| Formula | Symmetry | Case | Theory | Calculated band gap [eV] |
|---|---|---|---|---|
| TlPbPuBr6 | P-31c, No. 163 | - | r2SCAN+U | 1.95 |
| C2H2N2O | Pnma | at 1 GPa | GW (G0W0 from HSE06) | 7.70 |